Computed values

At the HSE06 hybrid DFT level, CrAuTe₄ (P2/m) (remark: not the ground state) shows a unit-cell volume (6 atoms) of 171.8 Å³.
According to vdW-DF-C09, AuAg₂Cl₃ (Cmcm) has a unit cell volume of 508.1 Å³ and a number of formula units Z of 4.